Calculated properties

With r2SCAN, we obtain for La8CuZn2 [C2/m] a states at the Fermi level per eV per atom of its element (La 5d) of 0.98, a states at the Fermi level per eV per atom of its element (La 4f) of 0.12, a states at the Fermi level per eV per atom of its element (Cu 3d) of 0.095 and a states at the Fermi level per eV per atom of its element (Zn 3d) of 0.018.
With vdW-DF-cx, we obtain for Ir$_{3}$NiSi$_{2}$ [Ibam] (remark: doubtful: it includes the strain energy of another functional's geometry) an energy relative to the P-4m2 order of 14.17 meV/atom.
With r²SCAN+rVV10, we obtain for amorphous Sb18Si7Te70Se5 (remark: a learned potential made the glass) a harmonic heat capacity (100 K) of 0.172 J/(g K), a harmonic heat capacity (150 K) of 0.190 J/(g K), a harmonic heat capacity (200 K) of 0.199 J/(g K), a harmonic heat capacity (250 K) of 0.203 J/(g K), a harmonic heat capacity (300 K) of 0.206 J/(g K) and a harmonic heat capacity (400 K) of 0.209 J/(g K).
Calculations on a vacancy on the oxygen sublattice in K2NiF4-type Ca$_{2}$SiO$_{4}$ (4c site (0, 0.5, 0)) with r²SCAN with HSE06 band edges (remark: further charges may be stable) yield a transition level above valence band (+2/+1) of 3.30 eV, a transition level below conduction band (+2/+1) of 2.83 eV, a transition level above valence band (+1/0) of 3.69 eV and a transition level below conduction band (+1/0) of 2.43 eV.
Calculations on TiIn$_{2}$AlO$_{6}$ [R3] with LDA yield a net magnetic moment of 0.1 μB/atom.
With PBEsol, we obtain for Sr$_{2}$Se$_{3}$ [I4$_{1}$md] a theoretical band gap of 0.2 eV.
With revTPSS, we obtain for MgAuSn$_{2}$ [Cmcm] (remark: doubtful: it includes the strain energy of another functional's geometry) a formation energy of -0.2 eV/atom.
With r²SCAN+rVV10, we obtain for RbLiNpSe$_{3}$ [P2$_{1}$/m] an energy above hull of 28 meV/atom, a cohesive energy of 4.16 eV/atom, a density of 5.32 g/cm³ and a formation energy with spin-orbit coupling of -1.572 eV/atom.
With MN15-L, we obtain for HfWN [P31m] a density of states within about 0.2 eV of the Fermi level of 0.277 states/eV per atom.
With PBEsol, we obtain for Sn$_{3}$PtS$_{7}$Te [R3m] a lowest optical phonon at the zone centre (negative if imaginary) of 57.68 cm⁻¹.
With r2SCAN, we obtain for HfAu$_{2}$ [I4/mmm] a highest mode slope of 2.1 cm-1/GPa, a highest mode Gruneisen parameter of 2.40, a least Gruneisen parameter of modes from 50 cm-1 of 2.1 and a bulk modulus of 168 GPa.
Calculations on RbTmSnI$_{6}$ [P312] with r²SCAN+rVV10 yield a distance to the next valence band of 0.65 eV.